crystal  theory  remark  result
BeSe (110) (F-43m)/Rb2TeCl6 (110) (Fm-3m)  r²SCAN+rVV10  -  interface separation energy 0.308 J/m2; shortest interatomic distance across the interface 2.23 Å; interface dipole Δ 1.35 eV
Au (111) (Fm-3m)/TbN (100) (Fm-3m)  r²SCAN+rVV10  this method failed a lab check: work of separation  interface separation energy 1.51 J/m2